Simulation summary

Crystal & Space group & Theory & Remark & Net moment [μB/formula unit] \\
\hline
ThCl2F2 & I4/m & r²SCAN+rVV10 & - & 0.00 \\
SnVTe4 & #12 & r²SCAN+rVV10 & - & 0.00 \\
Cs3Na2Tl4Sn2 & #71 & r2SCAN meta-GGA & - & 0.00 \\
VSSe & #156 & r²SCAN+D3(BJ)+SOC & - & 0.97 \\
Ti2VIn & #123 & r²SCAN+rVV10 & - & 0.00 \\
NaYNH & #123 & HSE06 hybrid DFT & - & 0.00 \\
Be2GeSiP4 & I-4 & r2SCAN meta-GGA & - & 0.00 \\
SrMnF4 & #140 & r²SCAN+U & - & 0.00 \\
ThRu4Sb12 & Im-3 & r2SCAN meta-GGA & - & 0.00 \\
CsZn2CrBr8 & #148 & r²SCAN+U+rVV10 & - & 3.0 \\
CoPt & #129 & WC & - & 2.07 \\
VNb2N3 & Immm & DFT (PBE) & another spin order may be lower & 1.17 \\
NaCuZrTe3 & Pnma & r²SCAN+rVV10 & - & 0.00 \\
Ce3Y4O12 & #1 & r2SCAN meta-GGA & - & 0.00 \\
CaCrF7 & #74 & r²SCAN+U & the magnetic order is undecided & 1.00 \\
Sn3NbOF11 & #1 & r2SCAN meta-GGA & - & 0.00 \\
NiTiTe4 & #13 & r²SCAN+rVV10 & - & 0.00 \\
VWSb2 & #164 & LAK & another spin order may be lower & 1.97 \\
Ir3Sn & #221 & DFT (PBE) & - & 0.00 \\
Ba2AlPaO6 & #225 & r2SCAN meta-GGA & - & 0.00 \\
MgGaON & Pca21 & HSE06 hybrid DFT & - & 0.00 \\
BiAsO3 & P21/c & HSE06 hybrid DFT & - & 0.00 \\
Sr2CaCr2O6 & I4/mmm & r2SCAN meta-GGA & another spin order may be lower & 6.00 \\
CaRuGe & #129 & DFT (PBEsol) & - & 0.00 \\